Calculated properties

According to rev-vdW-DF2, hexagonal In2PCl [#187] has a unit cell volume of 270.1 Å³, a number of atoms in the cell of 8 and a volume per atom of 33.77 Å³.